Computed values

Calculations on Nb3TiGe2Sn2 in P3m1 with DFT-PBEsol yield a unit cell volume (Z = 1) of 153.2 Å³.
With DFT (LDA), we obtain for Cd4As3P5 in P2 a unit cell volume of 262.6 Å³ and a number of formula units Z of 1.
Calculations on HfGe3S2Se6 in Pm with r2SCAN+D3(BJ) yield a unit cell volume of 277.1 Å³ and a number of atoms in the cell of 12.
With r2SCANh, we obtain for W8Sb16O47S in P1 a unit cell volume of 1045 Å³ and a number of formula units Z of 1.
With DFT-PBEsol, we obtain for W2TaHfSi2 in Fmm2 a unit cell volume of 370.5 Å³ and a number of atoms in the cell of 24.
Calculations on Mg2Cd3S5 in R3m with DFT-PBEsol yield a unit cell volume (hexagonal axes, 30 atoms) of 715.5 Å³.
Calculations on Sn4Ag in Ccce with MACE-MPA-0 (machine-learned potential) yield a unit cell volume (20 atoms) of 528.6 Å³.
With DFT-r2SCAN, we obtain for GaCuI4 in I-4 a unit cell volume (12 atoms) of 454.2 Å³ and a volume per atom of 37.85 Å³.
Calculations on Zn2Sr3 in R-3c with DFT-r2SCAN yield a unit cell volume (hexagonal axes) of 1132 Å³ and a number of atoms in the cell of 30.
Calculations on Pd3FeGe4 in Pm with DFT-PBEsol yield a unit cell volume (8 atoms) of 120.1 Å³.
Calculations on ReW3S5Se3 in P3m1 with GFN1-xTB (tight binding) (remark: doubtful: it relaxed to a cell whose proportions differ from the given one's by over 8%) yield a unit cell volume (12 atoms) of 213.2 Å³ and a volume per atom of 17.76 Å³.
With rev-vdW-DF2, we obtain for Al2B3N3Sb2 in R3m a unit cell volume (hexagonal axes, 30 atoms) of 381.9 Å³ and a volume per atom of 12.73 Å³.
With DFT-PBE, we obtain for AlInCu2Au2 in P-6m2 a unit cell volume of 97.24 Å³, a number of formula units Z of 1 and a volume per atom of 16.21 Å³.
Calculations on Al2In4P5As in Pmm2 with DFT-r2SCAN yield a unit cell volume of 291.3 Å³ and a number of atoms in the cell of 12.
Calculations on Lu2InGaO6 in P-3m1 with DFT-PBE yield a unit cell volume of 135.1 Å³ and a number of atoms in the cell of 10.
Calculations on Ag4OI2 in I4/mmm with DFT-PBEsol yield a unit cell volume (14 atoms) of 298.2 Å³ and a volume per atom of 21.30 Å³.